{"compound": "hexagonal alpha-Al₂S₃", "expt.": "formation enthalpy -172.9 kcal/mol (298 K, combustion microbomb calorimetry)", "method": "HSEsol", "enthalpy of formation [eV per atom]": -1.20}
{"compound": "BaN₃Br", "space_group": "P2₁/m", "method": "r2SCAN meta-GGA", "enthalpy of formation [eV per atom]": -0.94}
{"compound": "GaDy", "space_group": "Cmcm", "method": "r2SCAN meta-GGA", "enthalpy of formation [eV per atom]": -0.75}
{"compound": "ZrTi7Co5", "space_group": "Imm2", "method": "r2SCAN meta-GGA", "enthalpy of formation [eV per atom]": -0.17}